Compound	Space group	Case	Method	Frequency below which heat is carried in 100 nm grains (50%) [cm-1]	Frequency below which heat is carried in 100 nm grains (90%) [cm-1]
La2GeI2	R-3m	at 300 K	r2SCAN+rVV10	47	125
cesium iron sulfide (CsFe2S3)	Cmcm	evaluated at temperature T = 600 K	r2SCAN+rVV10	57	179
calcium hafnium sulfide (Ca2HfS4)	Cmmm	evaluated at temperature T = 600 K	r²SCAN	82	191
Ba3Te2O9	P63/mmc	evaluated at temperature T = 600 K	r²SCAN	61	360
SrMnO4B	Pnma	evaluated at temperature T = 600 K	r2SCAN+U	70	560
indium selenide (InSe)	C2/m	evaluated at temperature T = 600 K	r2SCAN+rVV10	39	87
calcium hafnium oxide (Ca2HfO4)	Pbam	evaluated at temperature T = 300 K	r²SCAN	114	294
rubidium indium sulfide (RbIn3S5)	P2/m	evaluated at temperature T = 300 K	r2SCAN+rVV10	65	226